Q: What does r2SCAN give for amorphous Si79La11Al10 oxynitride with 55% N (remark: a learned potential made the glass)?
A: The DC dielectric constant is 9.583.

Q: What does r2SCAN give for a-Sn0.66Zn0.29Si0.05O1.71 (remark: a learned potential made the glass)?
A: The DC dielectric constant is 13.648.

Q: What does r2SCAN give for amorphous Sb39Ge5Se56 (remark: a learned potential made the glass)?
A: The DC dielectric constant is 27.163.

Task: estimate the r2SCAN result for a-AlHfSiOxNy (Al:Hf:Si = 52:32:16, O:N = 90:10) (remark: a learned potential made the glass).
Answer: DC dielectric constant 11.651

Task: estimate the r2SCAN result for a-B0.58Si0.24Y0.18O1.62 (remark: a learned potential made the glass).
Answer: DC dielectric constant 6.28